Simulation summary

Au<sub>3</sub>MgLa<sub>2</sub>Ge<sub>4</sub> [P-4m2] by DFT-r2SCAN → energy above hull (E<sub>hull</sub>) 44 meV atom⁻¹, E<sub>coh</sub> 4.20 eV/atom, DOS(E<sub>F</sub>) 0.37 per eV per atom, γ<sub>band</sub> 8.7 mJ/(mol K²), ρ 9.24 g/cm^3, energy of formation including the spin-orbit interaction -0.684 eV/atom
MnCu<sub>2</sub>K<sub>3</sub>Cl<sub>9</sub> [P-3m1] by r2SCAN+U → energy above hull (E<sub>hull</sub>) 27 meV atom⁻¹, DOS(E<sub>F</sub>) 0.16 per eV per atom, γ<sub>band</sub> 5.7 mJ/(mol K²), ρ 2.96 g/cm^3
AcMgTlH [P4/nmm] by DFT-r2SCAN → energy above hull (E<sub>hull</sub>) 0.0 meV atom⁻¹, E<sub>coh</sub> 2.92 eV/atom, DOS(E<sub>F</sub>) 0.39 per eV per atom, γ<sub>band</sub> 3.72 mJ/(mol K²), ρ 8.16 g/cm^3, energy of formation including the spin-orbit interaction -0.547 eV/atom
CuIrNi [Cmcm] by DFT-r2SCAN → energy above hull (E<sub>hull</sub>) 95 meV atom⁻¹, E<sub>coh</sub> 5.14 eV/atom, DOS(E<sub>F</sub>) 0.90 per eV per atom, γ<sub>band</sub> 6.36 mJ/(mol K²), ρ 14.26 g/cm^3, energy of formation including the spin-orbit interaction 0.068 eV/atom
Zn<sub>3</sub>Cu<sub>4</sub>Ni [Immm] by DFT-r2SCAN → energy above hull (E<sub>hull</sub>) 4 meV atom⁻¹, E<sub>coh</sub> 3.21 eV/atom, DOS(E<sub>F</sub>) 0.25 per eV per atom, γ<sub>band</sub> 4.80 mJ/(mol K²), ρ 8.84 g/cm^3
SnAlAu [P4/nmm] by DFT-r2SCAN → energy above hull (E<sub>hull</sub>) 110 meV atom⁻¹, E<sub>coh</sub> 3.60 eV/atom, DOS(E<sub>F</sub>) 0.29 per eV per atom, γ<sub>band</sub> 2.07 mJ/(mol K²), ρ 9.45 g/cm^3, energy of formation including the spin-orbit interaction -0.200 eV/atom
Cr<sub>3</sub>Ca<sub>8</sub>N<sub>8</sub> [C2/m] by DFT-r2SCAN → energy above hull (E<sub>hull</sub>) 57 meV atom⁻¹, E<sub>coh</sub> 4.46 eV/atom, DOS(E<sub>F</sub>) 0.28 per eV per atom, γ<sub>band</sub> 12.3 mJ/(mol K²), ρ 3.19 g/cm^3
ZrScF<sub>6</sub> [Fm-3m] by DFT-r2SCAN → energy above hull (E<sub>hull</sub>) 108 meV atom⁻¹, E<sub>coh</sub> 5.79 eV/atom, DOS(E<sub>F</sub>) 0.40 per eV per atom, γ<sub>band</sub> 7.60 mJ/(mol K²), ρ 2.96 g/cm^3